compound, space group, method, band edge's slope at 300 K (valence edge at a fixed lattice) [meV/K], band edge's zero point shift (valence edge at a fixed lattice) [meV], band edge's shift at 300 K (valence edge at a fixed lattice) [meV]
MgInF5, C2/c, r2SCAN meta-GGA, 1.30, 570, 800